| Crystal | Theory | Remark | Electronic dielectric constant | ε(0) |
|---|---|---|---|---|
| amorphous Sn59In41 oxide | r2SCAN+rVV10 | a learned potential made the glass | 4.33 | 15.1 |
| Zr0.47Ti0.31Hf0.11Mg0.11O1.89 glass | r2SCAN+rVV10 | a learned potential made the glass | 4.77 | 25.6 |
| Si0.9Zr0.1O2 glass | r2SCAN+rVV10 | a learned potential made the glass; the cells have voids | 2.34 | 4.56 |
| Mg0.38Al0.31Si0.31O1.465 glass | r2SCAN+rVV10 | a learned potential made the glass | 2.59 | 7.63 |
| amorphous Si57Al43 oxide | r2SCAN+rVV10 | a learned potential made the glass | 2.35 | 5.40 |
| Hf0.9Al0.05La0.05O1.95 glass | r2SCAN+rVV10 | a learned potential made the glass | 4.28 | 19.0 |
| amorphous Si31As24Se45 | r2SCAN+rVV10 | a learned potential made the glass | 6.43 | 8.42 |
| amorphous Si52Li23B16La9 oxide | r2SCAN+rVV10 | a learned potential made the glass | 2.53 | 6.84 |
| Sn0.28Ga0.27In0.27Zn0.18O1.55 glass | r2SCAN+rVV10 | a learned potential made the glass | 4.17 | 13.8 |
| SiAlOxNy glass (Si:Al = 61:39, O:N = 58:42) | r2SCAN+rVV10 | a learned potential made the glass | 3.18 | 7.53 |
| La0.58Sr0.42O1.29 glass | r2SCAN+rVV10 | a learned potential made the glass | 3.88 | 22.6 |
| Al0.87La0.13O1.5 glass | r2SCAN+rVV10 | a learned potential made the glass | 2.98 | 10.9 |